DFT results

When KAgTe in #187 is calculated with PET-MAD-S 1.6 (machine-learned potential), the unit-cell volume is 97.71 Å³, the number of formula units Z is 1 and the volume per atom is 32.57 Å³.

When KFeTe2 in #122 is calculated with r²SCAN+rVV10, the conventional cell volume is 545.6 Å³ and the number of formula units Z is 4.

We ran r²SCAN+rVV10 on PtGe2Si3As2 in #2 and found that its conventional cell volume is 305.1 Å³, its number of atoms in the cell is 16 and its volume per atom is 19.07 Å³.

We ran vdW-DF-cx on SbLaO3 in #160 and found that its cell volume V (hexagonal axes, Z = 3) is 310.2 Å³.

We ran r²SCAN on Sc2AuAl3 in Pmm2 and found that its volume of the unit cell (6 atoms) is 110.4 Å³.

When ZnIn2SnP4 in #82 is calculated with r²SCAN, the conventional cell volume (Z = 2) is 385.6 Å³.

We ran SevenNet-l3i5 (machine-learned potential) on Pb2Te3 in P1 and found that its unit cell volume is 356.4 Å³, its number of atoms in the cell is 10 and its volume per atom is 35.64 Å³.

When BaSr2Ag in Cmcm is calculated with r²SCAN, the volume of the unit cell (Z = 4) is 733.6 Å³.

We ran r²SCAN on Li10GeP2S12 in #105 and found that its volume of the conventional unit cell is 968.1 Å³ and its number of atoms in the cell is 50.

We ran LDA on Mn4PdPtNi4 in #83 and found that its conventional cell volume is 118.6 Å³, its number of atoms in the cell is 10 and its volume per atom is 11.86 Å³.

When Mg3TiNi2 in Fd-3m is calculated with PBE, the unit cell volume (96 atoms) is 1564 Å³.

We ran PBEsol on MgCu2ZnO4 in P3m1 and found that its volume of the unit cell is 92.26 Å³ and its number of formula units Z is 1.